Simulation summary

1. SrSnP (space group P4/nmm): HSE12s lowest ω_opt(Γ) (< 0 if imaginary) 54.75 cm-1